compound, symmetry, theory, result
C26H24N2O4, "P-1, triclinic", r2SCAN+rVV10, unit cell volume (Z = 1) 501.2 Å³
Co1 Ru1 Se4, "P21/c, monoclinic", r²SCAN, unit cell volume 209.8 Å³; number of atoms in the cell 12
ordered AgCuMg0.5Cd0.5SiTe4, "P1, triclinic", r2SCAN+rVV10, conventional cell volume 465.6 Å³; number of atoms in the cell 16
Ca2SnS4, Pbam, GGA-PBEsol, unit-cell volume 311.3 Å³; number of formula units Z 2
aluminium (Al), -, revPBE, cell volume (4 atoms) 66.97 Å³
C3 Ge1 Si3 Sn1, "Cm, monoclinic", PET-OMAD-S (machine-learned potential), unit cell volume (16 atoms) 220.4 Å³
O5 Ti2 Zr1, "C2/m, monoclinic", r2SCAN+U, conventional cell volume (16 atoms) 197.4 Å³
Cu1 In6 Ni1 Pd4, "I4/mmm, tetragonal", HSE, volume of the conventional unit cell 407.9 Å³; number of formula units Z 2; volume per atom 16.99 Å³
L12 FePd3, -, LAK, volume of the conventional unit cell (Z = 1) 61.76 Å³
NiPdO, P4/mmm, r²SCAN, unit cell volume (3 atoms) 34.68 Å³
Ca1 Ga1 N1, "P4/nmm, tetragonal", vdW-DF3-opt2, unit-cell volume (Z = 2) 94.61 Å³
Pb5SnSeS5, Pm, HSE, volume of the conventional unit cell 322.2 Å³; number of atoms in the cell 12
La3 N1 Sn1, "Imm2, orthorhombic", MACE-MPA-0 (machine-learned potential), unit cell volume 284.2 Å³; number of atoms in the cell 10
molybdenum mononitride (MoN), "P63/mmc, hexagonal", r2SCAN+SOC, conventional cell volume (8 atoms) 79.90 Å³; volume per atom 9.988 Å³
Al1 Cu1 Ti2, "Cmmm, orthorhombic", GGA-PBEsol, unit-cell volume 118.3 Å³; number of formula units Z 2; volume per atom 14.79 Å³
Hf1 N4 V3, "Cmmm, orthorhombic", vdW-DF-C09, cell volume (Z = 2) 150.5 Å³
B1 In1 Sb2, "R3m, rhombohedral", GGA-PBE, "cell volume (hexagonal axes, 12 atoms) 328.1 Å³; volume per atom 27.34 Å³"
Au1 La3 O4, "P4/mmm, tetragonal", HSE, unit cell volume 161.9 Å³; number of atoms in the cell 8; volume per atom 20.24 Å³
Cu2 La1 Sc1, "P4/mmm, tetragonal", r²SCAN, volume of the unit cell (Z = 1) 80.47 Å³
wurtzite zinc telluride, -, GGA-PBEsol, conventional cell volume (Z = 2) 111.7 Å³
Mg2Hg2SeTe3, Pm, LAK, conventional cell volume 274.7 Å³; number of formula units Z 1
Hf1 N3 Ti2, "P-3m1, trigonal", PET-OMat-S (machine-learned potential), conventional cell volume (Z = 1) 62.16 Å³
alpha-diiron trioxide, -, r²SCAN, cell volume (hexagonal axes) 309.3 Å³; number of atoms in the cell 30
Cd3 S1 Se5 Zn3, "P3m1, trigonal", Stillinger-Weber (force field), conventional cell volume 295.9 Å³; number of atoms in the cell 12